r2SCAN gives Ni2La3Si4 [C2/m] a colour CIELAB (L*) of 71, a colour CIELAB (a*) of 0.00, a colour CIELAB (b*) of -2 and a colour CIELAB (C*) of 2.
r2SCAN predicts that GaPt7Ca2P3 [I-4m2] has a colour CIELAB (L*) of 78, a colour CIELAB (a*) of 1, a colour CIELAB (b*) of 5 and a colour CIELAB (C*) of 5.
r2SCAN predicts that Cu2Li3Ge2 [R-3m] has a colour CIELAB (L*) of 74, a colour CIELAB (a*) of 15, a colour CIELAB (b*) of 11 and a colour CIELAB (C*) of 19.
r2SCAN gives Ir4NiW3 [I4/mmm] a colour CIELAB (L*) of 83, a colour CIELAB (a*) of -1, a colour CIELAB (b*) of 2 and a colour CIELAB (C*) of 2.
r2SCAN gives AuCu4Ge [Imma] a colour CIELAB (L*) of 84, a colour CIELAB (a*) of 1, a colour CIELAB (b*) of 6 and a colour CIELAB (C*) of 6.
r2SCAN gives YSc2MgPt4 [R-3m] a colour CIELAB (L*) of 80, a colour CIELAB (a*) of 0.00, a colour CIELAB (b*) of 13 and a colour CIELAB (C*) of 13.
r2SCAN predicts that PdNdAs [P63/mmc] has a colour CIELAB (L*) of 75, a colour CIELAB (a*) of 0.00, a colour CIELAB (b*) of 12 and a colour CIELAB (C*) of 12.
r2SCAN predicts that Sn3Rh2NiMg3 [P-62m] has a colour CIELAB (L*) of 75, a colour CIELAB (a*) of 9, a colour CIELAB (b*) of 6 and a colour CIELAB (C*) of 11.
r2SCAN gives Sn3Ni2Y3 [Cmcm] a colour CIELAB (L*) of 73, a colour CIELAB (a*) of 2, a colour CIELAB (b*) of 1 and a colour CIELAB (C*) of 2.
r2SCAN gives In2Ru3La12 [I4/mmm] a colour CIELAB (L*) of 82, a colour CIELAB (a*) of 1, a colour CIELAB (b*) of 3 and a colour CIELAB (C*) of 3.
r2SCAN gives GaTl2F8 [C2/m] a colour CIELAB (L*) of 19, a colour CIELAB (a*) of 19, a colour CIELAB (b*) of -6 and a colour CIELAB (C*) of 20.
r2SCAN gives CaAu11In [C2/m] a colour CIELAB (L*) of 86, a colour CIELAB (a*) of 0.00, a colour CIELAB (b*) of 15 and a colour CIELAB (C*) of 15.
r2SCAN predicts that Ba5Al5Si [P-6m2] has a colour CIELAB (L*) of 76, a colour CIELAB (a*) of 4, a colour CIELAB (b*) of 1 and a colour CIELAB (C*) of 4.
r2SCAN gives In4Ni2LaCa [Amm2] a colour CIELAB (L*) of 79, a colour CIELAB (a*) of -2, a colour CIELAB (b*) of 2 and a colour CIELAB (C*) of 2.
r2SCAN predicts that Co3Fe5 [P4/mmm] has a colour CIELAB (L*) of 77, a colour CIELAB (a*) of 2, a colour CIELAB (b*) of 1 and a colour CIELAB (C*) of 3.
r2SCAN predicts that ordered Mg0.5Zn2.5Zr2 [P4/mmm] has a colour CIELAB (L*) of 79, a colour CIELAB (a*) of 1, a colour CIELAB (b*) of 0.00 and a colour CIELAB (C*) of 1.
r2SCAN predicts that Zn2CuSc [Cmcm] has a colour CIELAB (L*) of 82, a colour CIELAB (a*) of -1, a colour CIELAB (b*) of 0.00 and a colour CIELAB (C*) of 1.
r2SCAN gives terbium trialuminide (TbAl3) [R-3m] a colour CIELAB (L*) of 81, a colour CIELAB (a*) of 0.00, a colour CIELAB (b*) of -3 and a colour CIELAB (C*) of 3.
r2SCAN gives Zn8IrSc3 [R3m] a colour CIELAB (L*) of 76, a colour CIELAB (a*) of 2, a colour CIELAB (b*) of 3 and a colour CIELAB (C*) of 4.
r²SCAN+rVV10 gives AuAgTe2 [Immm] a colour CIELAB (L*) of 71, a colour CIELAB (a*) of 2, a colour CIELAB (b*) of 4 and a colour CIELAB (C*) of 4.
r2SCAN gives Rh7In3 [C2/m] a colour CIELAB (L*) of 84, a colour CIELAB (a*) of 3, a colour CIELAB (b*) of -1 and a colour CIELAB (C*) of 3.
r2SCAN predicts that MgSr [Pm-3m] has a colour CIELAB (L*) of 82, a colour CIELAB (a*) of -7, a colour CIELAB (b*) of 2 and a colour CIELAB (C*) of 7.
r2SCAN gives SrAg2Ge2 [I4/mmm] a colour CIELAB (L*) of 68, a colour CIELAB (a*) of -3, a colour CIELAB (b*) of -7 and a colour CIELAB (C*) of 7.
r2SCAN gives TaV3C [Pnma] a colour CIELAB (L*) of 78, a colour CIELAB (a*) of 1, a colour CIELAB (b*) of 3 and a colour CIELAB (C*) of 3.
r2SCAN predicts that Rh3NbHf4 [Pmmm] has a colour CIELAB (L*) of 79, a colour CIELAB (a*) of 2, a colour CIELAB (b*) of 6 and a colour CIELAB (C*) of 6.
r2SCAN predicts that IrV8Ta3 [R3m] has a colour CIELAB (L*) of 83, a colour CIELAB (a*) of -1, a colour CIELAB (b*) of 3 and a colour CIELAB (C*) of 4.
r2SCAN predicts that AlW2TiC2 [P63/mmc] has a colour CIELAB (L*) of 74, a colour CIELAB (a*) of 2, a colour CIELAB (b*) of 2 and a colour CIELAB (C*) of 3.
r2SCAN gives MnNi4Zn3 [R-3m] a colour CIELAB (L*) of 79, a colour CIELAB (a*) of -1, a colour CIELAB (b*) of 8 and a colour CIELAB (C*) of 8.
r2SCAN predicts that ordered Sc3GeTe0.5S1.5 [C2/m] has a colour CIELAB (L*) of 70, a colour CIELAB (a*) of -1, a colour CIELAB (b*) of 4 and a colour CIELAB (C*) of 4.
r2SCAN gives GaRuV2 [Immm] a colour CIELAB (L*) of 80, a colour CIELAB (a*) of -1, a colour CIELAB (b*) of 0.00 and a colour CIELAB (C*) of 1.
r2SCAN predicts that AgS [Cmcm] has a colour CIELAB (L*) of 43, a colour CIELAB (a*) of 15, a colour CIELAB (b*) of -8 and a colour CIELAB (C*) of 17.
r2SCAN gives Zr6Ba2O13 [C2/m] a colour CIELAB (L*) of 40, a colour CIELAB (a*) of 3, a colour CIELAB (b*) of -6 and a colour CIELAB (C*) of 6.